DFT results

formula, symmetry, method, result
Mo2TaW, C2/m, r2SCAN+D3(BJ)-ATM+SOC, unit cell volume 128.8 Å³; number of formula units Z 2; volume per atom 16.09 Å³
Na3P2SbSr3, P-62m, mBEEF, unit cell volume (9 atoms) 246.1 Å³